DFT results

When CsTiI3 in P6_3/mmc, hexagonal is calculated with r²SCAN, the calculated band gap is 0.00 eV.
When MoRh2Cu in I4/mmm, tetragonal is calculated with PBEsol, the cell parameter a is 3.833 angstrom, the c-axis length is 7.296 angstrom, the ρ is 11.32 g/cc and the nearest-neighbor distance averaged over all atoms is 2.646 angstrom.
We ran HSE06 with spin–orbit coupling on negative charge carriers (e⁻) in β-AlF3 and found that its Seebeck coefficient at 900 K and a carrier concentration of 1e+18 cm⁻³ is -566 μV/K, its Seebeck coefficient at 900 K and a carrier concentration of 1e+19 cm⁻³ is -369 μV/K and its Seebeck coefficient at 900 K and a carrier concentration of 1e+20 cm⁻³ is -182 μV/K.
When Ta2VSi6 in C222 is calculated with LDA, the electronic density of states near the Fermi level (within about 0.2 eV) is 0.391 states/eV per atom.
When TaTi5Pt2 in P-4m2, tetragonal is calculated with vdW-DF-cx (remark: doubtful: it includes the strain energy of another functional's geometry), the formation energy is -0.65 eV atom⁻¹.
When Mg at the Y position (MgY) in orthorhombic Y2TiO5 (site 4c at 0.12 0.25 0.22, in the growth that favours it most) is calculated with r2SCAN with HSE06 band edges, the formation energy E_f of the defect with charge 0 for a Fermi level at the top of the valence band is 2.33 eV and the formation energy E_f of the defect with charge -1 for a Fermi level at the top of the valence band is 3.58 eV.
When hole carriers in Cu2GeTe3 in Imm2, orthorhombic is calculated with r2SCAN with spin–orbit coupling (remark: The undoped crystal's own electrons and holes change the coefficient by 10 μV/K or more up to 10²¹ per cm³ at 300 K, up to 10²¹ at 600 K and up to 10²¹ at 900 K, and the second set's often at heavier doping and lower temperature too. Those values, of which some even have their sign reversed, hang on the overlap, and on giving electrons and holes the same relaxation time. r2SCAN can close a real gap), the Seebeck coefficient at 300 K and a carrier concentration of 1e+18 cm⁻³ is -1 μV/K, the Seebeck coefficient at 300 K and a carrier concentration of 1e+19 cm⁻³ is -1 μV/K, the Seebeck coefficient at 300 K and a carrier concentration of 1e+20 cm⁻³ is 2 μV/K and the Seebeck coefficient at 300 K and a carrier concentration of 1e+21 cm⁻³ is 20 μV/K.
When Tl2PbMnCl6 in P-1 is calculated with r2SCAN+U+rVV10, the mean atoms-in-molecules (AIM) charge on Tl is 0.78 e, the mean atoms-in-molecules (AIM) charge on Pb is 1.33 e, the mean atoms-in-molecules (AIM) charge on Mn is 1.47 e and the mean atoms-in-molecules (AIM) charge on Cl is -0.73 e.